When monoclinic Ni2Mg2Si3 (C2/m, no. 12) (+2% strain applied along the [100] axis) is calculated with DFT-HSE06, the theoretical energy gap is 0.00 eV.
When Sc5As4P (I4/m) is calculated with DFT-HSE06, the theoretical energy gap is 0.00 eV.
We ran DFT-HSE06 on orthorhombic CsGeON (Pca21, no. 29) and found that its theoretical energy gap is 4.19 eV.
When AgBi3S6 (P-1) (-1.6% uniaxial strain along [010]) is calculated with DFT-PBEsol, the theoretical energy gap is 0.00 eV.
We ran DFT-HSE06 on HfZrW4Mo2C6 (Pm) and found that its theoretical energy gap is 0.00 eV.
When orthorhombic SnCd2SiN4 (Pmn21, no. 31) is calculated with DD-r2SCANH with spin-orbit coupling, the theoretical energy gap is 1.58 eV.
When a random alloy of ZnGe0.25Sn0.75P2 (I-42d, no. 122) is calculated with DFT-HSE06, the theoretical energy gap is 1.71 eV.
When orthorhombic LiH2OCl (Pmma, no. 51) is calculated with TM, the theoretical energy gap is 5.52 eV.
When tetragonal Rh2TiHf3 (P4mm, no. 99) ((001) plane strained biaxially by -1.5%) is calculated with LDA+SOC, the theoretical energy gap is 0.00 eV.
We ran DFT-r2SCAN on tetragonal MoV5 (P4/mmm, no. 123) and found that its theoretical energy gap is 0.00 eV.
We ran DFT-PBEsol on monoclinic AlScY4O9 (P21/c, no. 14) and found that its theoretical energy gap is 3.84 eV.
When triclinic C14H12CaN2O10 (P-1, no. 2) is calculated with DFT-HSE06, the theoretical energy gap is 3.74 eV.
We ran DFT-HSE06 on orthorhombic InYLaGe (Amm2, no. 38) and found that its theoretical energy gap is 0.00 eV.
We ran DFT-r2SCAN on PbMg4Te3Se2 (C2/m) and found that its theoretical energy gap is 1.50 eV.
We ran DFT-HSE06 on triclinic C12H9NO4S2 (P-1, no. 2) and found that its theoretical energy gap is 4.56 eV.
When trigonal VKSbI6 (P312, no. 149) is calculated with DFT-HSE06, the theoretical energy gap is 2.66 eV.
We ran DFT-PBEsol on orthorhombic Mg8SeTe7 (Fmm2, no. 42) and found that its theoretical energy gap is 2.22 eV.
We ran DFT-r2SCAN on hexagonal ZnMo4GeC2 (P-6m2, no. 187) and found that its theoretical energy gap is 0.00 eV.
When cubic CuBiCs2Br6 (Fm-3m, no. 225) is calculated with DFT-HSE06, the theoretical energy gap is 1.61 eV.
When Cr6O11 (P-1) is calculated with r2SCAN+U, the theoretical energy gap is 0.00 eV.
When orthorhombic SnInCu2 (Pmmn, no. 59) (orthorhombic Pmmn starting cell) is calculated with MS1, the theoretical energy gap is 0.00 eV.
We ran DFT-r2SCAN on tetragonal TaCs3S4 (I-42m, no. 121) and found that its theoretical energy gap is 3.04 eV.
When BaPbZr2O6 (R3) is calculated with TM, the theoretical energy gap is 3.16 eV.
When tetragonal Cr2LuNaO8 (I-4m2, no. 119) is calculated with DFT-HSE06, the theoretical energy gap is 3.45 eV.
We ran TASK on orthorhombic Ni3Cr (Pmmm, no. 47) ((001) plane strained biaxially by +0.5%) and found that its theoretical energy gap is 0.00 eV.
When triclinic Ca3Sr6Ba (P-1, no. 2) is calculated with DFT-r2SCAN, the theoretical energy gap is 0.00 eV.
When orthorhombic Cr2Ca3O7 (Cmc21, no. 36) is calculated with DFT-HSE06, the theoretical energy gap is 2.41 eV.
We ran DFT-r2SCAN on AlGeTe (R-3m) and found that its theoretical energy gap is 0.93 eV.
We ran DFT-HSE06 on triclinic C15H15ClN2O3 (P-1, no. 2) and found that its theoretical energy gap is 3.84 eV.
We ran B1WC on tetragonal PrSF (P4/nmm, no. 129) and found that its theoretical energy gap is 1.99 eV. As measured, PrSF (P4/nmm) has an optical gap of 2.6 eV (tetragonal, PbFCl type, diffuse reflectance).
When cubic Si (Ia-3, no. 206) is calculated with DFT-r2SCAN, the theoretical energy gap is 0.00 eV. When it is measured, the band gap is 0.03 eV (BC8, direct).
We ran r2SCAN+rVV10 on triclinic C22H22N4NiO4 (P-1, no. 2) and found that its theoretical energy gap is 1.48 eV.